{"formula": "trigonal K1 S3 Tl5", "sg": "P31m, no. 157", "xc": "r2SCAN+rVV10", "unit cell volume [Å³]": 272.4, "number of atoms in the cell": 9, "volume per atom [Å³]": 30.27}